## Pt3In2 in P63/mmc
DFT-r2SCAN results
constant-volume heat capacity at 50 K: 57.5 J/(mol K)
constant-volume heat capacity at 100 K: 98.0 J/(mol K)
constant-volume heat capacity at 200 K: 117.0 J/(mol K)
constant-volume heat capacity at 298 K: 121.0 J/(mol K)
constant-volume heat capacity at 600 K: 124.0 J/(mol K)
constant-volume heat capacity at 1000 K: 124.5 J/(mol K)

## KLiSi2O5 in P21
DFT-r2SCAN results
constant-volume heat capacity at 50 K: 27.0 J/(mol K)
constant-volume heat capacity at 100 K: 62.1 J/(mol K)
constant-volume heat capacity at 200 K: 114.3 J/(mol K)
constant-volume heat capacity at 298 K: 147.6 J/(mol K)
constant-volume heat capacity at 600 K: 195.3 J/(mol K)
constant-volume heat capacity at 1000 K: 212.4 J/(mol K)

## ZnNiGaO4 in #15
r²SCAN+U results
constant-volume heat capacity at 50 K: 12.6 J/(mol K)
constant-volume heat capacity at 100 K: 44.8 J/(mol K)
constant-volume heat capacity at 200 K: 99.4 J/(mol K)
constant-volume heat capacity at 298 K: 130.2 J/(mol K)
constant-volume heat capacity at 600 K: 161.0 J/(mol K)
constant-volume heat capacity at 1000 K: 169.4 J/(mol K)

## Ca4SiP4 in #137
DFT-r2SCAN results
constant-volume heat capacity at 50 K: 39.6 J/(mol K)
constant-volume heat capacity at 100 K: 114.3 J/(mol K)
constant-volume heat capacity at 200 K: 180.0 J/(mol K)
constant-volume heat capacity at 298 K: 201.6 J/(mol K)
constant-volume heat capacity at 600 K: 218.7 J/(mol K)
constant-volume heat capacity at 1000 K: 222.3 J/(mol K)

## Sr2AgF8 in #71
DFT-r2SCAN results
constant-volume heat capacity at 50 K: 56 J/(mol K)
constant-volume heat capacity at 100 K: 135 J/(mol K)
constant-volume heat capacity at 200 K: 213 J/(mol K)
constant-volume heat capacity at 298 K: 242 J/(mol K)
constant-volume heat capacity at 600 K: 265 J/(mol K)
constant-volume heat capacity at 1000 K: 271 J/(mol K)

## Sc2RuSi2 in C2/m
DFT-r2SCAN results
constant-volume heat capacity at 50 K: 16.5 J/(mol K)
constant-volume heat capacity at 100 K: 55.5 J/(mol K)
constant-volume heat capacity at 200 K: 96.5 J/(mol K)
constant-volume heat capacity at 298 K: 110.5 J/(mol K)
constant-volume heat capacity at 600 K: 121.0 J/(mol K)
constant-volume heat capacity at 1000 K: 123.5 J/(mol K)

## NiGe in P63/mmc
DFT-r2SCAN results
constant-volume heat capacity at 50 K: 12.2 J/(mol K)
constant-volume heat capacity at 100 K: 29.8 J/(mol K)
constant-volume heat capacity at 200 K: 43.0 J/(mol K)
constant-volume heat capacity at 298 K: 46.6 J/(mol K)
constant-volume heat capacity at 600 K: 49.0 J/(mol K)
constant-volume heat capacity at 1000 K: 49.6 J/(mol K)

## Tl2GeO3 in #36
r²SCAN+rVV10 results
constant-volume heat capacity at 50 K: 51.6 J/(mol K)
constant-volume heat capacity at 100 K: 79.8 J/(mol K)
constant-volume heat capacity at 200 K: 108.6 J/(mol K)
constant-volume heat capacity at 298 K: 123.6 J/(mol K)
constant-volume heat capacity at 600 K: 141.0 J/(mol K)
constant-volume heat capacity at 1000 K: 146.4 J/(mol K)

## iron(II) dithionate (FeS2O6) in #2
r²SCAN+U results
constant-volume heat capacity at 50 K: 31.5 J/(mol K)
constant-volume heat capacity at 100 K: 72.0 J/(mol K)
constant-volume heat capacity at 200 K: 120.6 J/(mol K)
constant-volume heat capacity at 298 K: 150.3 J/(mol K)
constant-volume heat capacity at 600 K: 194.4 J/(mol K)
constant-volume heat capacity at 1000 K: 211.5 J/(mol K)

## olivine-type NaGdGeO4
DFT-r2SCAN results
constant-volume heat capacity at 50 K: 24.5 J/(mol K)
constant-volume heat capacity at 100 K: 65.1 J/(mol K)
constant-volume heat capacity at 200 K: 112.7 J/(mol K)
constant-volume heat capacity at 298 K: 136.5 J/(mol K)
constant-volume heat capacity at 600 K: 162.4 J/(mol K)
constant-volume heat capacity at 1000 K: 170.1 J/(mol K)

## KSmP2S6 in P21
DFT-r2SCAN results
constant-volume heat capacity at 50 K: 62 J/(mol K)
constant-volume heat capacity at 100 K: 127 J/(mol K)
constant-volume heat capacity at 200 K: 188 J/(mol K)
constant-volume heat capacity at 298 K: 215 J/(mol K)
constant-volume heat capacity at 600 K: 239 J/(mol K)
constant-volume heat capacity at 1000 K: 246 J/(mol K)

## tin(IV) sulfite (Sn(SO3)2) in #14
DFT-r2SCAN results
constant-volume heat capacity at 50 K: 31.5 J/(mol K)
constant-volume heat capacity at 100 K: 71.1 J/(mol K)
constant-volume heat capacity at 200 K: 122.4 J/(mol K)
constant-volume heat capacity at 298 K: 153.9 J/(mol K)
constant-volume heat capacity at 600 K: 198.0 J/(mol K)
constant-volume heat capacity at 1000 K: 214.2 J/(mol K)

## Sc5Pd4Si6 in Immm
DFT-r2SCAN results
constant-volume heat capacity at 50 K: 63 J/(mol K)
constant-volume heat capacity at 100 K: 180 J/(mol K)
constant-volume heat capacity at 200 K: 294 J/(mol K)
constant-volume heat capacity at 298 K: 333 J/(mol K)
constant-volume heat capacity at 600 K: 363 J/(mol K)
constant-volume heat capacity at 1000 K: 370 J/(mol K)

## Hf6Pd7Al16 in #225
DFT-r2SCAN results
constant-volume heat capacity at 50 K: 154 J/(mol K)
constant-volume heat capacity at 100 K: 371 J/(mol K)
constant-volume heat capacity at 200 K: 583 J/(mol K)
constant-volume heat capacity at 298 K: 652 J/(mol K)
constant-volume heat capacity at 600 K: 705 J/(mol K)
constant-volume heat capacity at 1000 K: 716 J/(mol K)

## plutonium(IV) selenite (Pu(SeO3)2) in #14
DFT-r2SCAN results
constant-volume heat capacity at 50 K: 38.7 J/(mol K)
constant-volume heat capacity at 100 K: 85.5 J/(mol K)
constant-volume heat capacity at 200 K: 142.2 J/(mol K)
constant-volume heat capacity at 298 K: 172.8 J/(mol K)
constant-volume heat capacity at 600 K: 207.9 J/(mol K)
constant-volume heat capacity at 1000 K: 217.8 J/(mol K)

## Ba4Hf3TiO12 in Amm2
DFT-r2SCAN results
constant-volume heat capacity at 50 K: 92 J/(mol K)
constant-volume heat capacity at 100 K: 214 J/(mol K)
constant-volume heat capacity at 200 K: 350 J/(mol K)
constant-volume heat capacity at 298 K: 412 J/(mol K)
constant-volume heat capacity at 600 K: 472 J/(mol K)
constant-volume heat capacity at 1000 K: 488 J/(mol K)